{"compound": "Ni₄RhIn", "space_group": "P3m1", "system": "double counting: fixed, bands: r2scan, kelvin: 600", "method": "r2SCAN+DMFT at 600 K with a fixed double counting, paramagnetic", "paramagnetic DMFT band gap [eV]": 0.0, "largest long-lived local moment of the paramagnet along a single axis from dynamical mean-field theory [Bohr magnetons]": 0.23, "largest instantaneous local magnetic moment along one axis from DMFT [Bohr magnetons]": 1.17}
{"compound": "LaCr₂Si₂", "space_group": "I4/mmm", "system": "double counting: fixed, bands: r2scan, kelvin: 600", "method": "r2SCAN+DMFT at 600 K with a fixed double counting, paramagnetic", "paramagnetic DMFT band gap [eV]": 0.0, "DMFT local moment m_loc on long timescales [Bohr magnetons]": 3.07, "instantaneous local moment from dynamical mean-field theory [Bohr magnetons]": 3.45}